Na₂HgO₂ (sodium mercury oxide) [#139] by r2SCAN shifted to the HSE06 gap => long-wavelength index of refraction 1.94, high-frequency dielectric constant 3.78, index of refraction at 589 nm 2.01, Δn(λ → ∞) 0.402, optical birefringence at 589 nm 0.458, Abbe number Vd 18
C22H14F2 [P-1] by r2SCAN+rVV10 shifted to the HSE06 gap => long-wavelength index of refraction 1.86, high-frequency dielectric constant 3.47, index of refraction at 589 nm 1.94, Δn(λ → ∞) 0.333, optical birefringence at 589 nm 0.395, Abbe number Vd 15
GeK₂O₉Si₃ [#176] by r2SCAN shifted to the HSE06 gap => long-wavelength index of refraction 1.61, high-frequency dielectric constant 2.59, index of refraction at 589 nm 1.62, Δn(λ → ∞) 0.012, optical birefringence at 589 nm 0.012, Abbe number Vd 79
F₃MoO₂Tl [#74] by r2SCAN+rVV10 shifted to the HSE06 gap => long-wavelength index of refraction 1.91, high-frequency dielectric constant 3.65, index of refraction at 589 nm 1.96, Δn(λ → ∞) 0.257, optical birefringence at 589 nm 0.286, Abbe number Vd 27
C₁₂H₁₂CuN₂O₂S [#2] by r2SCAN+rVV10 shifted to the HSE06 gap => long-wavelength index of refraction 1.81, high-frequency dielectric constant 3.29, index of refraction at 589 nm 1.87, Δn(λ → ∞) 0.133, optical birefringence at 589 nm 0.150, Abbe number Vd 17
K₂BiInS₄ (potassium bismuth indium sulfide) [#10] by r2SCAN shifted to the HSE06 gap + SOC => long-wavelength index of refraction 2.57, high-frequency dielectric constant 6.60, index of refraction at 589 nm 2.86, Δn(λ → ∞) 0.230, optical birefringence at 589 nm 0.343, direct absorption edge (α = 1 μm⁻¹) 2.49 eV
Rb3LuP2 [Ibam] by r2SCAN+rVV10 shifted to the HSE06 gap => long-wavelength index of refraction 2.28, high-frequency dielectric constant 5.20, index of refraction at 589 nm 2.63, Δn(λ → ∞) 0.079, optical birefringence at 589 nm 0.110, direct absorption edge (α = 1 μm⁻¹) 2.33 eV
AcCoSeO6 [P312] by r2SCAN+U shifted to the HSE06 gap => long-wavelength index of refraction 2.01, high-frequency dielectric constant 4.06, index of refraction at 589 nm 2.06, Δn(λ → ∞) 0.062, optical birefringence at 589 nm 0.075, Abbe number Vd 30
Rb₂Ce₂VSe₆ (rubidium cerium vanadium selenide) [#12] by r2SCAN+rVV10 shifted to the HSE06 gap => long-wavelength index of refraction 3.48, high-frequency dielectric constant 12.1, index of refraction at 589 nm 2.84, Δn(λ → ∞) 1.587, optical birefringence at 589 nm 0.385, direct absorption edge (α = 1 μm⁻¹) 0.26 eV
NiSiF6 [P-31c] by r2SCAN+U shifted to the HSE06 gap => long-wavelength index of refraction 1.46, high-frequency dielectric constant 2.14, index of refraction at 589 nm 1.47, Δn(λ → ∞) 0.004, optical birefringence at 589 nm 0.005, Abbe number Vd 110
LiV(HPO4)(PO4) [P21] by r2SCAN+U shifted to the HSE06 gap => long-wavelength index of refraction 1.85, high-frequency dielectric constant 3.41, index of refraction at 589 nm 1.91, Δn(λ → ∞) 0.173, optical birefringence at 589 nm 0.213, direct absorption edge (α = 1 μm⁻¹) 2.98 eV
C₆H₁₈N₂O₆P₂ [#14] by r2SCAN+rVV10 shifted to the HSE06 gap => long-wavelength index of refraction 1.59, high-frequency dielectric constant 2.52, index of refraction at 589 nm 1.60, Δn(λ → ∞) 0.019, optical birefringence at 589 nm 0.019, Abbe number Vd 75
BaCaCo₂F₈ (barium calcium cobalt fluoride) [#2] by r2SCAN+U shifted to the HSE06 gap => long-wavelength index of refraction 1.50, high-frequency dielectric constant 2.26, index of refraction at 589 nm 1.51, Δn(λ → ∞) 0.023, optical birefringence at 589 nm 0.025, Abbe number Vd 74
Ca₄Se₃Te [#13] by r2SCAN+rVV10 shifted to the HSE06 gap => long-wavelength index of refraction 2.30, high-frequency dielectric constant 5.31, index of refraction at 589 nm 2.43, Δn(λ → ∞) 0.001, optical birefringence at 589 nm 0.002, direct absorption edge (α = 1 μm⁻¹) 3.49 eV
Cl₃Nd₅O₁₀Te₂ [#12] by r2SCAN shifted to the HSE06 gap => long-wavelength index of refraction 1.93, high-frequency dielectric constant 3.74, index of refraction at 589 nm 1.97, Δn(λ → ∞) 0.091, optical birefringence at 589 nm 0.099, Abbe number Vd 35
C9H14CdN3NaO10 [P-1] by r2SCAN+rVV10 shifted to the HSE06 gap => long-wavelength index of refraction 1.63, high-frequency dielectric constant 2.67, index of refraction at 589 nm 1.65, Δn(λ → ∞) 0.124, optical birefringence at 589 nm 0.134, Abbe number Vd 48
Rb₃AgI₂ (rubidium silver iodide) [#139] by r2SCAN+rVV10 shifted to the HSE06 gap => long-wavelength index of refraction 1.92, high-frequency dielectric constant 3.70, index of refraction at 589 nm 2.31, Δn(λ → ∞) 0.060, optical birefringence at 589 nm 0.391, direct absorption edge (α = 1 μm⁻¹) 2.25 eV
NaO₁₂P₄Sm [#14] by r2SCAN shifted to the HSE06 gap => long-wavelength index of refraction 1.60, high-frequency dielectric constant 2.56, index of refraction at 589 nm 1.61, Δn(λ → ∞) 0.032, optical birefringence at 589 nm 0.033, Abbe number Vd 78
KCuSe (potassium copper selenide) [#194] by r2SCAN shifted to the HSE06 gap => long-wavelength index of refraction 2.40, high-frequency dielectric constant 5.78, index of refraction at 589 nm 2.52, Δn(λ → ∞) 0.553, optical birefringence at 589 nm 0.611, direct absorption edge (α = 1 μm⁻¹) 1.35 eV
F₂Li₃O₄V₂ [#11] by r2SCAN+U shifted to the HSE06 gap => long-wavelength index of refraction 2.04, high-frequency dielectric constant 4.15, index of refraction at 589 nm 2.73, Δn(λ → ∞) 0.552, optical birefringence at 589 nm 1.594, direct absorption edge (α = 1 μm⁻¹) 1.83 eV
Sr₄Bi₂O (strontium bismuth oxide) [#139] by r2SCAN+rVV10 shifted to the HSE06 gap => long-wavelength index of refraction 2.84, high-frequency dielectric constant 8.09, index of refraction at 589 nm 3.53, Δn(λ → ∞) 0.102, optical birefringence at 589 nm 0.173, direct absorption edge (α = 1 μm⁻¹) 1.61 eV
Cs2LiCuH4 [Fddd] by r2SCAN shifted to the HSE06 gap => long-wavelength index of refraction 1.87, high-frequency dielectric constant 3.48, index of refraction at 589 nm 1.96, Δn(λ → ∞) 0.043, optical birefringence at 589 nm 0.073, Abbe number Vd 12
TlAuSe (thallium gold selenide) [#51] by r2SCAN+rVV10 shifted to the HSE06 gap => long-wavelength index of refraction 3.53, high-frequency dielectric constant 12.4, index of refraction at 589 nm 4.26, Δn(λ → ∞) 0.141, optical birefringence at 589 nm 0.521, direct absorption edge (α = 1 μm⁻¹) 1.15 eV
KNa₂VF₆ (potassium sodium vanadium fluoride) [#14] by r2SCAN+U shifted to the HSE06 gap => long-wavelength index of refraction 1.41, high-frequency dielectric constant 1.98, index of refraction at 589 nm 1.41, Δn(λ → ∞) 0.011, optical birefringence at 589 nm 0.012, Abbe number Vd 79
RbY₂InS₄ (rubidium yttrium indium sulfide) [#187] by r2SCAN+rVV10 shifted to the HSE06 gap => long-wavelength index of refraction 2.43, high-frequency dielectric constant 5.91, index of refraction at 589 nm 2.61, Δn(λ → ∞) 0.010, optical birefringence at 589 nm 0.006, direct absorption edge (α = 1 μm⁻¹) 3.04 eV
Nd3Ti4O12 [Pnma] by r2SCAN+U shifted to the HSE06 gap => long-wavelength index of refraction 2.35, high-frequency dielectric constant 5.53, Δn(λ → ∞) 0.277, optical birefringence at 589 nm 1.294, direct absorption edge (α = 1 μm⁻¹) 1.55 eV
Rb₂ReF₇ (rubidium rhenium fluoride) [#15] by r2SCAN shifted to the HSE06 gap => long-wavelength index of refraction 1.53, high-frequency dielectric constant 2.35, index of refraction at 589 nm 1.55, Δn(λ → ∞) 0.034, optical birefringence at 589 nm 0.036, Abbe number Vd 62
C₄H₆DyFO₆ [#12] by r2SCAN+rVV10 shifted to the HSE06 gap => long-wavelength index of refraction 1.61, high-frequency dielectric constant 2.60, index of refraction at 589 nm 1.63, Δn(λ → ∞) 0.147, optical birefringence at 589 nm 0.154, Abbe number Vd 64
Ba2Ni(BO3)2 [C2/m] by r2SCAN+U shifted to the HSE06 gap => long-wavelength index of refraction 1.82, high-frequency dielectric constant 3.32, index of refraction at 589 nm 1.84, Δn(λ → ∞) 0.091, optical birefringence at 589 nm 0.098, Abbe number Vd 55
PSi [#12] by r2SCAN+rVV10 shifted to the HSE06 gap => long-wavelength index of refraction 3.00, high-frequency dielectric constant 9.01, index of refraction at 589 nm 3.31, Δn(λ → ∞) 0.214, optical birefringence at 589 nm 0.242, direct absorption edge (α = 1 μm⁻¹) 2.31 eV
Li₂AuNpO₆ (lithium gold neptunium oxide) [#12] by r2SCAN shifted to the HSE06 gap => long-wavelength index of refraction 2.28, high-frequency dielectric constant 5.22, index of refraction at 589 nm 2.48, Δn(λ → ∞) 0.295, optical birefringence at 589 nm 0.434, direct absorption edge (α = 1 μm⁻¹) 2.30 eV
GaGeI3 [Cmcm] by r2SCAN+rVV10 shifted to the HSE06 gap => long-wavelength index of refraction 2.93, high-frequency dielectric constant 8.59, index of refraction at 589 nm 3.40, Δn(λ → ∞) 0.134, optical birefringence at 589 nm 0.230, direct absorption edge (α = 1 μm⁻¹) 2.55 eV